{"compound": "TaMnO₂N", "space_group": "#9", "method": "r2SCAN", "magnetic moment [μB/formula unit]": 0.00}
{"compound": "Mn₂CaBaO₆", "space_group": "#159", "method": "r²SCAN+U", "magnetic moment [μB/formula unit]": 0.00}
{"compound": "SnRhRbO₄", "space_group": "#11", "method": "r2SCAN", "magnetic moment [μB/formula unit]": 0.00}
{"compound": "Ba3Al2Ge3", "space_group": "P-62m", "method": "vdW-DF3-opt2", "magnetic moment [μB/formula unit]": 0.00}
{"compound": "UCrRbO₆", "space_group": "#14", "method": "r²SCAN+U", "magnetic moment [μB/formula unit]": 0.00}
{"compound": "Bi₂Ge₃O₉", "space_group": "#176", "method": "r2SCAN", "magnetic moment [μB/formula unit]": 0.00}
{"compound": "GaCoMn₂", "space_group": "#216", "method": "r2SCAN", "remark": "doubtful: the run may have ended in a false, metastable or unconverged electronic or spin state", "magnetic moment [μB/formula unit]": 8.0}
{"compound": "Na2EuInSb2", "space_group": "Pmc21", "method": "r²SCAN+rVV10", "magnetic moment [μB/formula unit]": 0.00}